Calculated properties

At the r2SCAN level, Fe2Pd3Pt (space group Cmcm) (remark: elastically unstable) shows a D_calc of 12.1 g/cm3. At the r2SCAN level, Ca2Ge2PAs3 (space group C2) shows a directionally averaged hole effective mass (harmonic mean) of 0.313 m_e. According to r2SCAN, ZrPd8Al2 intermetallic (space group Immm) has a closest Pd–Al contact distance of 2.53 Å and a closest Zr–Pd contact distance of 2.72 Å. According to PBEsol, calcium zinc tungsten oxide (CaZn2WO6) (space group R3) has a lowest Γ-point phonon frequency excluding acoustic modes (imaginary reported as negative) of 79.04 cm^-1, an average high-frequency dielectric constant of 4.976, a direction-averaged n(0) of 2.231 and a refractive index difference ne − no of -0.044. At the HSE06 level, a scandium-on-lanthanum substitution (ScLa) in a sheet of lanthanum thallium iodide (LaTlI) (on 1 of 8 sublattice sites) (remark: doubtful) shows an ionization potential of 4.2 eV. According to Slack's formula on r2SCAN+U's elastic constants, murdochite (PbCu6O8) has a lattice thermal conductivity at 300 K from the Slack model of 2.0 W/m-K. At the r2SCAN+rVV10 level, orthorhombic Y3Ge4 (001) on orthorhombic Ag2BaSnS4 (010) (remark: this method failed a lab check: work of separation) shows a separation work of 1.31 J m⁻². At the r2SCAN+rVV10 level, amorphous Si88Ti12 oxide (remark: a learned potential made the glass; the cells have voids) shows a Cahill-Pohl lower limit to the thermal conductivity at 300 K of 1.0 W/m-K, a high-temperature minimum thermal conductivity (Cahill model) of 1.2 W/m-K, a vL of 5.81 km/s and a transverse sound speed cT of 3.42 km/s. At the PBEsol+D3(BJ) level, O1 Rb2 Sb2 Se3 (space group P1) shows a calculated Eg of 2.0 eV. According to r2SCAN, a neutral O vacancy in Ruddlesden-Popper Sr2SnO4 (space group I4/mmm) (site 4c at 0 0.5 0, O-rich) has a defect formation energy of 4.7 eV. At the r2SCAN level, the (010) surface of zirconium manganese germanide (Zr3Mn4Ge4) (space group Immm) shows a workfunction of 3.7 eV. At the r2SCAN+rVV10 with HSE06 band edges level, a manganese-on-indium substitution (MnIn) in barium bismuth indium selenide (Ba2BiInSe5) (space group Cmc21) shows a ZPL of the conduction-band-to-defect transition (initial charge state 0) of 1.33 eV. At the r2SCAN level, ScRuAl4 intermetallic (space group Pmma) shows a Re εr at 633 nm wavelength of -2.4 and an imaginary permittivity ε″ at 633 nm of 23. At the LDA (VWN) level, a (001) film of Tm (about 8 Å thick) (remark: doubtful) shows a magnetic moment of 1.0 μ_B/atom. According to rSCAN, Mg2SnSe4 (space group Cmc21) (remark: doubtful: it includes the strain energy of another functional's geometry) has a formation energy of -0.9 eV per atom. At the r2SCAN level, H1 Li4 O15 P5 (space group P-1) shows an E_hull of 0.0 meV/atom, a cohesive energy of the solid of 5.07 eV per atom and a D_calc of 2.71 g/cm3.